First-principles data

r²SCAN gives rhombohedral lanthanum cobalt oxide a cohesive energy of 5.96 eV/atom. r²SCAN predicts that niobium manganese iron boride (Nb3Mn2FeB3) [No. 63] has a cohesive energy of 5.97 eV/atom and a states at Fermi level of 0.36 per eV per atom. r²SCAN predicts that cobalt aluminum silicide (Co3Al2Si2) [No. 65] has a cohesive energy of 4.82 eV/atom. r²SCAN gives the Hf-Ni-Pt compound Hf2NiPt [No. 11] (no spin) a cohesive energy of 6.58 eV/atom and a states at Fermi level of 0.705 per eV per atom.